Within r²SCAN, sodium hexafluorotantalate (Fm-3m) is found to have a unit cell volume (32 atoms) of 582.7 Å³.
Within r²SCAN, ZrNiCu2 (Cmcm) is found to have a cell volume (16 atoms) of 224.2 Å³.
ZnSbO2F (P2_1/m) was studied in LDA, where its unit-cell volume equals 126.5 Å³, its number of formula units Z equals 2 and its volume per atom equals 12.65 Å³.
Within PBE0, beta-germanium(II) telluride is found to have a unit cell volume (8 atoms) of 211.5 Å³.
Within r²SCAN, AgAlSiTe4 (I-4) is found to have a unit cell volume (Z = 2) of 436.0 Å³.
Within LDA, VCo (Pm-3m) is found to have a unit-cell volume (Z = 1) of 22.54 Å³ and a volume per atom of 11.27 Å³.
SrNi3Cu2Sb3 (Cmcm) was studied in r²SCAN, where its unit-cell volume (Z = 4) equals 665.3 Å³ and its volume per atom equals 18.48 Å³.
TiCu5 (F-43m) was studied in r²SCAN, where its unit cell volume (24 atoms) equals 299.8 Å³.
Within HSE06, B2 RuAl (Pm-3m) is found to have a conventional cell volume of 26.26 Å³, a number of atoms in the cell of 2 and a volume per atom of 13.13 Å³.
Zr2Ni3Ge (P63/mmc) was studied in r²SCAN, where its unit cell volume (12 atoms) equals 172.4 Å³.
Within r²SCAN, Pd5SiSb (P4/mmm) is found to have a volume of the unit cell (Z = 1) of 110.5 Å³.
Within r2SCAN+rVV10, Tl2TcCl4F2 (C2/m) is found to have a unit cell volume of 405.2 Å³, a number of formula units Z of 2 and a volume per atom of 22.51 Å³.
Within r²SCAN, bcc lanthanum metal is found to have a conventional cell volume (2 atoms) of 76.56 Å³.
Within SevenNet-l3i5 (machine-learned potential), CdSnHg2Te2S2 (P4/mmm) is found to have a cell volume V of 212.0 Å³, a number of formula units Z of 1 and a volume per atom of 26.50 Å³.
Within r²SCAN, Sr2ScIrO6 (P21/c) is found to have a cell volume V (Z = 2) of 254.2 Å³ and a volume per atom of 12.71 Å³.
V5Mo3 (P4/mmm) was studied in PBEsol, where its unit cell volume equals 110.3 Å³ and its number of formula units Z equals 1.